DFT results

Q: What does r2SCAN meta-GGA give for orthorhombic SnLi$_2$SSe$_2$ (#44)?
A: The volume of the unit cell is 291.5 Å³ and the number of atoms in the cell is 12.

Q: What does r2SCAN meta-GGA give for monoclinic Sr$_2$Sb$_2$O$_2$Se$_3$ (#12)?
A: The unit cell volume is 863.3 Å³, the number of formula units Z is 4 and the volume per atom is 23.98 Å³.

Q: What does r2SCAN meta-GGA give for monoclinic CrMo$_5$W$_2$ (#10)?
A: The unit-cell volume (16 atoms) is 244.8 Å³.

Task: estimate the r2SCAN meta-GGA result for trigonal KCsSSe (#156).
Answer: unit cell volume 152.7 Å³ and number of formula units Z 1

Q: What does HSE06 hybrid DFT give for tetragonal Al$_4$Mo$_3$Nb (#107)?
A: The cell volume (16 atoms) is 249.8 Å³.

Task: estimate the r2SCAN+rVV10 result for monoclinic CdCu$_2$SiSe$_2$S$_2$ (#5).
Answer: unit-cell volume (16 atoms) 326.2 Å³

Q: What does r2SCAN meta-GGA give for KCdFBrCl (Cm)?
A: The conventional cell volume is 1042 Å³ and the number of formula units Z is 8.

Task: estimate the DFT (PBEsol) result for CeB6 (Pm-3m).
Answer: cell volume V 68.43 Å³ and number of formula units Z 1

Q: What does r2SCAN meta-GGA give for FeCoGe₄ (Cmmm)?
A: The unit cell volume (12 atoms) is 199.1 Å³ and the volume per atom is 16.59 Å³.

Q: What does PET-OMat-S+D3(BJ) (machine-learned potential) give for tetragonal SiS$_2$ (#140)?
A: The cell volume V is 308.2 Å³, the number of formula units Z is 4 and the volume per atom is 25.68 Å³.

Q: What does SevenNet-l3i5 (machine-learned potential) give for tetragonal Zn$_2$EuNa (#123) (remark: not the ground state)?
A: The unit-cell volume (Z = 1) is 101.1 Å³.

Task: estimate the rSCAN result for rhombohedral WTa$_2$B$_6$ (#166).
Answer: unit cell volume (hexagonal axes) 243.5 Å³, number of atoms in the cell 27 and volume per atom 9.017 Å³

Q: What does r2SCAN+D3(BJ)-ATM give for trigonal Hg$_3$SSe$_2$ (#156)?
A: The volume of the conventional unit cell (12 atoms) is 336.3 Å³ and the volume per atom is 28.03 Å³.

Q: What does optB88-vdW give for cubic RhLaLiSb (#216)?
A: The unit cell volume is 328.9 Å³ and the number of formula units Z is 4.

Q: What does DFT (PBEsol) give for rhombohedral GaY$_2$Te (#166)?
A: The cell volume (hexagonal axes) is 316.9 Å³, the number of atoms in the cell is 12 and the volume per atom is 26.41 Å³.

Task: estimate the PET-OMat-S (machine-learned potential) result for Ni2CuZn (C2/m).
Answer: volume of the unit cell 92.86 Å³ and number of formula units Z 2

Task: estimate the r2SCAN meta-GGA result for tetragonal GdB$_2$C$_2$ (#127).
Answer: unit-cell volume 104.7 Å³ and number of atoms in the cell 10

Q: What does PET-OMAD-S (machine-learned potential) give for trigonal AlSc$_2$Y$_3$N$_6$ (#156)?
A: The unit cell volume is 146.6 Å³ and the number of atoms in the cell is 12.

Task: estimate the r2SCAN meta-GGA result for cubic W$_2$KO$_6$ (#225).
Answer: conventional cell volume (Z = 4) 459.7 Å³

Q: What does DFT (PBEsol) give for LaCN2F (Cmcm)?
A: The unit-cell volume is 258.6 Å³, the number of formula units Z is 4 and the volume per atom is 12.93 Å³.

Q: What does DFT (PBE) give for monoclinic SiMo$_4$Ge$_7$ (#6)?
A: The unit cell volume is 190.3 Å³ and the number of atoms in the cell is 12.

Q: What does EAM (force field) give for MgCuAl (Imma)?
A: The unit cell volume (12 atoms) is 201.3 Å³.

Q: What does rVV10 give for trigonal AlSCl (#156)?
A: The unit cell volume is 70.49 Å³ and the number of formula units Z is 1.

Task: estimate the DFT (PBE) result for BaHfN2 (I-42d).
Answer: unit cell volume (Z = 4) 311.4 Å³